| Crystal | Space group | Theory | Result |
|---|---|---|---|
| tetragonal LaSbTe | P4/nmm, tetragonal | r²SCAN | volume of the conventional unit cell (6 atoms) 189.8 Å³; volume per atom 31.63 Å³ |
| orthorhombic Ga₂GeO₅ | Pmmn, orthorhombic | r²SCAN+U | unit cell volume 169.9 Å³; number of atoms in the cell 16 |
| monoclinic BiSbSe₃ | Pm, monoclinic | r²SCAN | cell volume V (10 atoms) 308.7 Å³ |
| KBeP | P63/mmc | r²SCAN | unit cell volume 124.8 Å³; number of atoms in the cell 6 |
| cubic Ni₂Ti | Fd3̄m, cubic | PBEsol | unit-cell volume 289.9 Å³; number of formula units Z 8 |
| Ca4N2HI | R-3m | r²SCAN+SOC | unit cell volume (hexagonal axes) 463.8 Å³; number of atoms in the cell 24; volume per atom 19.33 Å³ |
| monoclinic YbRb₃F₆ | P2₁/c, monoclinic | r²SCAN | conventional cell volume 409.8 Å³; number of formula units Z 2 |
| cubic ZnMg₃O₄ | Pm3̄m, cubic | SevenNet-l3i5+D3(BJ) (machine-learned potential) | volume of the unit cell 75.96 Å³; number of formula units Z 1 |